Calculated properties

Task: estimate the DFT-PBEsol result for CdBe4SSe4 in I-4m2, tetragonal.
Answer: volume of the conventional unit cell (20 atoms) 363.6 Å³ and volume per atom 18.18 Å³

Task: estimate the DFT-r2SCAN result for L12 TiPt3 in Pm-3m.
Answer: volume of the conventional unit cell 60.27 Å³ and number of formula units Z 1

Q: What does DFT-HSE06 give for TlAc3O6 in Cmc21, orthorhombic?
A: The volume of the conventional unit cell is 729.2 Å³ and the number of atoms in the cell is 40.

Q: What does DFT-r2SCAN give for K3Li2NbF9 in P-3m1, trigonal?
A: The volume of the conventional unit cell (Z = 1) is 205.3 Å³.